DFT results

| crystal | method | remark | result |
|---|---|---|---|
| Fm-3m PbS(110) on P3221 SiO2(01-11) | r²SCAN+rVV10 with HSE06 band edges | - | VBO (PbS relative to SiO2) 3.98 eV; CBO (PbS relative to SiO2) -3.44 eV |
| Sr2In2O5 (100) grown on Si (100) | r²SCAN+rVV10 with HSE06 band edges | - | VBO (Sr2In2O5 relative to Si) -1.25 eV; CBO (Sr2In2O5 relative to Si) -0.0700 eV |
| Y2GeO5 (10-1) grown on ZrGeO4 (112) | r²SCAN+rVV10 with HSE06 band edges | - | VBO (Y2GeO5 relative to ZrGeO4) 0.243 eV; CBO (Y2GeO5 relative to ZrGeO4) 0.283 eV |
| CaWO4 (101) grown on ZnCN2 (110) | r²SCAN+rVV10 with HSE06 band edges | - | VBO (CaWO4 relative to ZnCN2) -1.10 eV; CBO (CaWO4 relative to ZnCN2) -0.442 eV |
| BaSe (100) grown on SiC2N4 (100) | r²SCAN+rVV10 with HSE06 band edges | - | VBO (BaSe relative to SiC2N4) 1.18 eV; CBO (BaSe relative to SiC2N4) -1.72 eV |
| I-42d AgGaS2(101) on I-42d ZnSiAs2(101) | r²SCAN+rVV10 | this method missed its lab check | VBO (AgGaS2 relative to ZnSiAs2) -1.22 eV; CBO (AgGaS2 relative to ZnSiAs2) -0.97 eV |
| SrN2O6 (111) grown on Cu2O (111), fit 2 | r²SCAN+rVV10 with HSE06 band edges | - | VBO (SrN2O6 relative to Cu2O) -4.24 eV; CBO (SrN2O6 relative to Cu2O) -0.414 eV |
| YOF (0001) grown on Ca3GeO (110) | r²SCAN+rVV10 with HSE06 band edges | - | VBO (YOF relative to Ca3GeO) -5.49 eV; CBO (YOF relative to Ca3GeO) 0.556 eV |
| hexagonal MoTe2 (0001) grown on Ge2Sb2Te5 (0001) | r²SCAN+rVV10 with HSE06 band edges | - | VBO (MoTe2 relative to Ge2Sb2Te5) -0.603 eV; CBO (MoTe2 relative to Ge2Sb2Te5) 0.273 eV |
| CaF2 (110) grown on La2TiO5 (001) | r²SCAN+rVV10 with HSE06 band edges | - | VBO (CaF2 relative to La2TiO5) -2.72 eV; CBO (CaF2 relative to La2TiO5) 1.67 eV |
| Ge (111) grown on Y2SiO5 (10-1) | r²SCAN+rVV10 with HSE06 band edges | - | VBO (Ge relative to Y2SiO5) 3.47 eV; CBO (Ge relative to Y2SiO5) -2.42 eV |
| CaF2 (110) grown on AgAlTe2 (101) | r²SCAN+rVV10 with HSE06 band edges | - | VBO (CaF2 relative to AgAlTe2) -3.95 eV; CBO (CaF2 relative to AgAlTe2) 3.58 eV |
| ZnGeP2 (110) grown on GaP (110) | HSE06 | not checked against measurements | VBO (ZnGeP2 relative to GaP) 0.11 eV; CBO (ZnGeP2 relative to GaP) -0.24 eV |
| MgTe2 (110) grown on GaAs (110) | r²SCAN+rVV10 with HSE06 band edges | - | VBO (MgTe2 relative to GaAs) -0.32 eV; CBO (MgTe2 relative to GaAs) 0.11 eV |
| LaCuOS (001) grown on Si (100), fit 2 | r²SCAN+rVV10 with HSE06 band edges | - | VBO (LaCuOS relative to Si) -0.276 eV; CBO (LaCuOS relative to Si) 1.46 eV |
| InGaN2 (010) [wurtzite (10-10)] grown on Tb2O2Te (101) | r²SCAN+rVV10 with HSE06 band edges | 4f levels left out | VBO (InGaN2 relative to Tb2O2Te) -1.26 eV; CBO (InGaN2 relative to Tb2O2Te) -1.43 eV |
| hexagonal Si3N4 (10-10) grown on Ge2Sb2Te5 (0001) | r²SCAN+rVV10 with HSE06 band edges | - | VBO (Si3N4 relative to Ge2Sb2Te5) -1.85 eV; CBO (Si3N4 relative to Ge2Sb2Te5) 3.60 eV |
| R-3m Bi2Se3(0001) on F-43m GaAs(110), fit 3 | r²SCAN+rVV10 with HSE06 band edges | - | VBO (Bi2Se3 relative to GaAs) -0.584 eV; CBO (Bi2Se3 relative to GaAs) -1.67 eV |
| Fd-3m Ge(110) on P-4m2 AlInAs2(100) [zincblende (110)] | r²SCAN+rVV10 | not checked against measurements | VBO (Ge relative to AlInAs2) 0.74 eV; CBO (Ge relative to AlInAs2) -0.03 eV |
| LaOCl (001) grown on Cu2O (110) | r²SCAN+rVV10 with HSE06 band edges | - | VBO (LaOCl relative to Cu2O) -3.89 eV; CBO (LaOCl relative to Cu2O) -0.244 eV |
| PtS (110) grown on ZnFe2O4 (111) | r²SCAN+rVV10 with HSE06 band edges | - | VBO (PtS relative to ZnFe2O4) 1.12 eV; CBO (PtS relative to ZnFe2O4) -0.20 eV |
| Ge (110) grown on La2TiO5 (001) | r²SCAN+rVV10 with HSE06 band edges | - | VBO (Ge relative to La2TiO5) 3.45 eV; CBO (Ge relative to La2TiO5) -0.97 eV |
| AlAs (110) grown on InP (110) | r²SCAN+rVV10 | - | VBO (AlAs relative to InP) -0.20 eV |
| c-BN (110) grown on BaMoO4 (112) | r²SCAN+rVV10 with HSE06 band edges | - | VBO (BN relative to BaMoO4) 1.58 eV; CBO (BN relative to BaMoO4) 1.85 eV |